{"compound": "BaPtWO6 (barium platinum tungsten oxide)", "space_group": "P312", "method": "DFT-r2SCAN", "effective mass of electrons [m₀]": 3.20}
{"compound": "TiP4O12", "space_group": "C2/c", "method": "DFT-r2SCAN", "effective mass of electrons [m₀]": 5.40}